Sn3As2S6 (P-3) / HSE06 + spin-orbit coupling / σ_a/τ (undoped, 600 K) 0.0056 ×10¹⁸ per Ω m s / σ_a/τ (undoped, 900 K) 0.11 ×10¹⁸ per Ω m s / intrinsic σ/τ along c at 600 K 0.0051 ×10¹⁸ per Ω m s / intrinsic σ/τ along c at 900 K 0.11 ×10¹⁸ per Ω m s
(110) CuMoZr2 surface (P4/mmm), t_film = 9.4 Å / MACE-MPA-0 (machine-learned potential) / surface energy 1.79 J m-2
Sr4Si23 (Pm-3n) / r²SCAN / free-carrier plasma frequency 1.96 eV / root-mean-square Fermi velocity 2.56 ×10⁵ m/s / ρ_0λ product 35.5 ×10⁻¹⁶ Ω m²
TiSc2Ag2S6 (P-31m), 300 K / r²SCAN / cutoff frequency for 50% of the phonon heat transport 143 cm^-1 / cutoff frequency for 90% of the phonon heat transport 301 cm^-1
KCrP2Se7 (C2) / r2SCAN+rVV10 / magnitude of C_Q(Cr) 2.99 MHz / highest nuclear quadrupole resonance frequency of chromium 1.52 MHz / EFG tensor eigenvalue V_zz for P 2.56 ×10²¹ V/m² / η of the EFG at P 0.19
BiCd3Cl3 (Pm) / r²SCAN (remark: doubtful: the cells may differ in a second way, such as a distortion that only some of them made, so their differences needn't come from the stated change) / atomic volume 32.6 Å^3/atom
AlNb8 (Fmmm) / r2SCAN+D3(BJ) / near-Fermi-level density of states (DOS, window half-width ≈ 0.2 eV) 0.923 states/eV per atom
Zr5Si2Te2 (Cmce) / r²SCAN / crystal density 6.75 g/cm3 / decomposition energy (negative if stable) -2 meV/atom / atomisation energy per atom 5.68 eV per atom / electronic density of states at the Fermi level N(E_F) 0.32 per eV per atom
RuIrGaGe (F-43m) / r²SCAN / elastic constant C11 411 GPa / elastic constant C12 151 GPa / elastic constant C44 55.3 GPa
Ba3Sr4Au4 (Immm) / r²SCAN / B_0 26 GPa
La3YSb2 (Immm) / r2SCAN+rVV10 / saturation magnetization 0.14 T / DOS spin polarization at E_F 0.0 %
AuTlCl3 (C2/m) / r2SCAN+rVV10 / energy above the convex hull 25 meV/atom / atomisation energy per atom 2.80 eV per atom / crystal density 6.20 g/cm3 / DFT+SOC formation energy -0.737 eV per atom